K₃AgO (Pm3̄m, no. 221) | r2SCAN+rVV10 | conventional cell volume (Z = 1): 144.6 Å³ | volume per atom: 28.92 Å³
TaNbPd4 (Pmmm) | DFT (r2SCAN) | conventional cell volume (6 atoms): 93.37 Å³
Ca₂Cu₈Sb₃As (Amm2, no. 38) | DFT (r2SCAN) | conventional cell volume (28 atoms): 490.3 Å³
In4Ga2P3Sb3 (P3m1) | DFT (PBEsol) | conventional cell volume (12 atoms): 336.1 Å³ | volume per atom: 28.01 Å³
CdGeSe₃ (R3m, no. 160) | rVV10 | conventional cell volume (hexagonal axes, 15 atoms): 356.0 Å³ | volume per atom: 23.73 Å³
AgTlTe (Pnma, no. 62) | DFT (PBEsol) | conventional cell volume: 321.9 Å³ | number of formula units Z: 4
NbV2C2 (R-3m) | DFT (PBEsol) | conventional cell volume (hexagonal axes, 15 atoms): 163.6 Å³
MnV₅O₆ (P3̄m1, no. 164) | r2SCAN+U | conventional cell volume: 122.2 Å³ | number of atoms in the cell: 12